ZrTi2Ni3Si3 [P3m1] by SCAN+rVV10 → formation energy -0.8 eV/atom